When Sr4AlSn3 in Pmm2 is calculated with DFT-r2SCAN, the energy above hull is 28 meV/atom, the cohesive energy is 3.25 eV/atom, the states at Fermi level is 0.27 per eV per atom, the unenhanced Sommerfeld coefficient is 5.20 mJ/(mol K²), the density is 4.41 g/cm³ and the formation energy with spin-orbit coupling is -0.683 eV/atom.
We ran r²SCAN+rVV10 on Rb2Pd2NpSe4 in C2/m and found that its energy above hull is 70 meV/atom, its cohesive energy is 4.05 eV/atom, its states at Fermi level is 0.41 per eV per atom, its unenhanced Sommerfeld coefficient is 8.73 mJ/(mol K²), its density is 6.47 g/cm³ and its formation energy with spin-orbit coupling is -1.125 eV/atom.
We ran DFT-r2SCAN on Ce3Pu2O9 in I-4m2 and found that its energy above hull is 62 meV/atom, its cohesive energy is 6.75 eV/atom, its states at Fermi level is 0.89 per eV per atom, its unenhanced Sommerfeld coefficient is 29.3 mJ/(mol K²), its density is 8.56 g/cm³ and its formation energy with spin-orbit coupling is -3.627 eV/atom.
When Mn3ICl7 in Cm is calculated with r²SCAN+U+rVV10, the energy above hull is 133 meV/atom, the states at Fermi level is 0.18 per eV per atom, the unenhanced Sommerfeld coefficient is 4.6 mJ/(mol K²), the density is 3.27 g/cm³ and the formation energy with spin-orbit coupling is -1.241 eV/atom.
We ran DFT-r2SCAN on Sc2Zn2Ga in C2/m and found that its energy above hull is 76 meV/atom, its cohesive energy is 3.22 eV/atom, its states at Fermi level is 0.75 per eV per atom, its unenhanced Sommerfeld coefficient is 8.85 mJ/(mol K²) and its density is 5.27 g/cm³.
We ran r²SCAN+U+rVV10 on KTl3Mn2Cl9 in P-3m1 and found that its energy above hull is 79 meV/atom, its states at Fermi level is 0.15 per eV per atom, its unenhanced Sommerfeld coefficient is 5.2 mJ/(mol K²), its density is 4.24 g/cm³ and its formation energy with spin-orbit coupling is -1.375 eV/atom.
We ran DFT-r2SCAN on ordered Hf0.5Zr1.5Ga in Fmm2 and found that its energy above hull is 4 meV/atom, its cohesive energy is 5.36 eV/atom, its states at Fermi level is 0.84 per eV per atom, its unenhanced Sommerfeld coefficient is 5.91 mJ/(mol K²), its density is 8.12 g/cm³ and its formation energy with spin-orbit coupling is -0.513 eV/atom.
We ran DFT-r2SCAN on Sc5Mo2C7 in Cmmm and found that its energy above hull is 0.0 meV/atom, its cohesive energy is 6.61 eV/atom, its states at Fermi level is 0.20 per eV per atom, its unenhanced Sommerfeld coefficient is 6.7 mJ/(mol K²) and its density is 4.73 g/cm³.
When RbCuMnS3 in P21/m is calculated with DFT-r2SCAN, the energy above hull is 27 meV/atom, the cohesive energy is 3.66 eV/atom, the states at Fermi level is 0.31 per eV per atom, the unenhanced Sommerfeld coefficient is 4.32 mJ/(mol K²) and the density is 3.88 g/cm³.
We ran DFT-r2SCAN on Ta6WFe5 in Cmmm and found that its energy above hull is 68 meV/atom, its cohesive energy is 6.61 eV/atom, its states at Fermi level is 0.67 per eV per atom, its unenhanced Sommerfeld coefficient is 18.8 mJ/(mol K²), its density is 14.47 g/cm³ and its formation energy with spin-orbit coupling is -0.037 eV/atom.
When TaMoB2 in Amm2 is calculated with DFT-r2SCAN, the energy above hull is 0.0 meV/atom, the cohesive energy is 7.20 eV/atom, the states at Fermi level is 0.37 per eV per atom, the unenhanced Sommerfeld coefficient is 3.48 mJ/(mol K²), the density is 11.53 g/cm³ and the formation energy with spin-orbit coupling is -0.710 eV/atom.
We ran DFT-r2SCAN on Ba2Mg2Zn in C2/c and found that its energy above hull is 49 meV/atom, its cohesive energy is 1.88 eV/atom, its states at Fermi level is 0.77 per eV per atom, its unenhanced Sommerfeld coefficient is 9.10 mJ/(mol K²) and its density is 3.69 g/cm³.
We ran DFT-r2SCAN on La6Sn3N2 in I4/mmm and found that its energy above hull is 0.0 meV/atom, its cohesive energy is 5.06 eV/atom, its states at Fermi level is 0.14 per eV per atom, its unenhanced Sommerfeld coefficient is 3.6 mJ/(mol K²), its density is 6.13 g/cm³ and its formation energy with spin-orbit coupling is -1.161 eV/atom.
We ran DFT-r2SCAN on La2Pt4Zn3Sn in P-4m2 and found that its energy above hull is 46 meV/atom, its cohesive energy is 4.71 eV/atom, its states at Fermi level is 0.57 per eV per atom, its unenhanced Sommerfeld coefficient is 13.4 mJ/(mol K²), its density is 11.35 g/cm³ and its formation energy with spin-orbit coupling is -0.866 eV/atom.
When Y3Ni8In in R3m is calculated with DFT-r2SCAN, the energy above hull is 26 meV/atom, the cohesive energy is 4.70 eV/atom, the states at Fermi level is 0.72 per eV per atom, the unenhanced Sommerfeld coefficient is 20.3 mJ/(mol K²) and the density is 8.03 g/cm³.
We ran DFT-r2SCAN on Sc6C3Se2 in C2/m and found that its energy above hull is 0.0 meV/atom, its cohesive energy is 5.91 eV/atom, its states at Fermi level is 0.36 per eV per atom, its unenhanced Sommerfeld coefficient is 9.3 mJ/(mol K²) and its density is 4.06 g/cm³.
We ran DFT-r2SCAN on LaRuAl4Ge2 in P4/mmm and found that its energy above hull is 32 meV/atom, its cohesive energy is 4.64 eV/atom, its states at Fermi level is 0.28 per eV per atom, its unenhanced Sommerfeld coefficient is 5.20 mJ/(mol K²) and its density is 5.44 g/cm³.
We ran DFT-r2SCAN on Ti5Nb5P6 in Amm2 and found that its energy above hull is 59 meV/atom, its cohesive energy is 5.81 eV/atom, its states at Fermi level is 0.59 per eV per atom, its unenhanced Sommerfeld coefficient is 22.2 mJ/(mol K²) and its density is 6.26 g/cm³.
When Sr2Zn7Ga in P-4m2 is calculated with DFT-r2SCAN, the energy above hull is 33 meV/atom, the cohesive energy is 1.95 eV/atom, the states at Fermi level is 0.44 per eV per atom, the unenhanced Sommerfeld coefficient is 10.4 mJ/(mol K²) and the density is 5.83 g/cm³.
We ran r²SCAN+U+rVV10 on KW2O2Br6 in Immm and found that its energy above hull is 16 meV/atom, its states at Fermi level is 0.15 per eV per atom, its unenhanced Sommerfeld coefficient is 3.8 mJ/(mol K²), its density is 5.50 g/cm³ and its states at Fermi level with spin-orbit coupling is 0.16 per eV per atom.
We ran DFT-r2SCAN on YPd7Ge2 in I4/mmm and found that its energy above hull is 31 meV/atom, its cohesive energy is 4.71 eV/atom, its states at Fermi level is 0.27 per eV per atom, its unenhanced Sommerfeld coefficient is 6.3 mJ/(mol K²) and its density is 9.73 g/cm³.
When BaGa in P-1 is calculated with DFT-r2SCAN, the energy above hull is 4 meV/atom, the cohesive energy is 2.92 eV/atom, the states at Fermi level is 0.56 per eV per atom, the unenhanced Sommerfeld coefficient is 2.62 mJ/(mol K²) and the density is 5.14 g/cm³.
When Ba2AlSi in Amm2 is calculated with DFT-r2SCAN, the energy above hull is 34 meV/atom, the cohesive energy is 3.48 eV/atom, the states at Fermi level is 0.36 per eV per atom, the unenhanced Sommerfeld coefficient is 3.36 mJ/(mol K²) and the density is 3.94 g/cm³.
When Ni2CuAl in P4/mmm is calculated with DFT-r2SCAN, the energy above hull is 0.0 meV/atom, the cohesive energy is 4.59 eV/atom, the states at Fermi level is 0.23 per eV per atom, the unenhanced Sommerfeld coefficient is 2.20 mJ/(mol K²) and the density is 7.71 g/cm³.
When TiW8 in I4/mmm is calculated with DFT-r2SCAN, the energy above hull is 0.0 meV/atom, the cohesive energy is 7.66 eV/atom, the states at Fermi level is 0.31 per eV per atom, the unenhanced Sommerfeld coefficient is 6.48 mJ/(mol K²), the density is 17.67 g/cm³ and the formation energy with spin-orbit coupling is -0.050 eV/atom.
When ZrTaFe2 in Fm-3m is calculated with DFT-r2SCAN, the energy above hull is 137 meV/atom, the cohesive energy is 5.76 eV/atom, the states at Fermi level is 0.64 per eV per atom, the unenhanced Sommerfeld coefficient is 6.04 mJ/(mol K²), the density is 10.5 g/cm³ and the formation energy with spin-orbit coupling is -0.021 eV/atom.
When LaMg8Cu4 in I4/mmm is calculated with DFT-r2SCAN, the energy above hull is 35 meV/atom, the cohesive energy is 2.64 eV/atom, the states at Fermi level is 0.55 per eV per atom, the unenhanced Sommerfeld coefficient is 16.9 mJ/(mol K²) and the density is 3.96 g/cm³.
We ran DFT-r2SCAN on Y3RhAg2 in Cmmm and found that its energy above hull is 6 meV/atom, its cohesive energy is 4.43 eV/atom, its states at Fermi level is 0.64 per eV per atom, its unenhanced Sommerfeld coefficient is 9.06 mJ/(mol K²) and its density is 7.20 g/cm³.
As measured, Cr23C6 (Fm-3m) has a cohesive energy of 5.02 eV per atom (cubic, atomization energy from thermochemical data at 298 K) and a density of 6.946 g/cm³ (D8_4). We ran DFT-r2SCAN on Cr23C6 in Fm-3m and found that its energy above hull is 95 meV/atom, its cohesive energy is 4.25 eV/atom, its states at Fermi level is 0.51 per eV per atom, its unenhanced Sommerfeld coefficient is 34.8 mJ/(mol K²) and its density is 6.85 g/cm³.
We ran DFT-r2SCAN on GdCoAl5 in P4/mmm and found that its energy above hull is 21 meV/atom, its cohesive energy is 4.25 eV/atom, its states at Fermi level is 0.24 per eV per atom, its unenhanced Sommerfeld coefficient is 4.06 mJ/(mol K²) and its density is 4.85 g/cm³.
When MgTiNiZn in F-43m is calculated with DFT-r2SCAN, the energy above hull is 81 meV/atom, the cohesive energy is 3.34 eV/atom, the states at Fermi level is 0.58 per eV per atom, the unenhanced Sommerfeld coefficient is 5.44 mJ/(mol K²) and the density is 5.65 g/cm³.
We ran DFT-r2SCAN on Pd8Sb3 in R-3c and found that its energy above hull is 0.0 meV/atom, its cohesive energy is 4.13 eV/atom, its states at Fermi level is 0.35 per eV per atom, its unenhanced Sommerfeld coefficient is 9.0 mJ/(mol K²), its density is 10.98 g/cm³ and its formation energy with spin-orbit coupling is -0.441 eV/atom.